Calculated properties

Calculations on NiAgCu5 (R3m) (+2% biaxial strain in the (0001) plane) with DFT (PBEsol) yield an atomic volume of 12.3 Å^3/atom. With DFT (PBEsol), we obtain for Zr2ZnAl3 (R-3m) an atomic volume of 17.0 Å^3/atom. Calculations on LiCaNi2P2 (P-3m1) with r2SCAN+rVV10 yield an atomic volume of 14.1 Å^3/atom. Calculations on WSe₃ (Cmcm, no. 63) with BEEF-vdW yield an atomic volume of 27.0 Å^3/atom. Calculations on Sn₂Au₉La (R3̄m, no. 166) with DFT (r2SCAN) yield an atomic volume of 20.9 Å^3/atom. With r2SCAN+rVV10, we obtain for In₄BaCs₂B₄N₄ (P6̄m2, no. 187) an atomic volume of 24.1 Å^3/atom. With r2SCAN+rVV10, we obtain for WTaS₄ (Pm, no. 6) an atomic volume of 18.7 Å^3/atom. With DFT (r2SCAN), we obtain for Zn₆AgPt₂ (C2/m, no. 12) an atomic volume of 14.4 Å^3/atom.